Hf₃ZrTi₂N₆ (P4/mmm, No. 123) by r²SCAN → E_f -1.9 eV/atom
Ba₂Mg₃Ag₂ (C2/m, No. 12) by r²SCAN → DOS at E_F 0.58 per eV per atom
SrCaP₄O₈ (Cm, No. 8) by rev-vdW-DF2 → mean atomic volume 16 Å³/atom
spinel HgCr₂S₄ by r²SCAN → shortest Cr–S bond length 2.42 Å, shortest Hg–S bond length 2.51 Å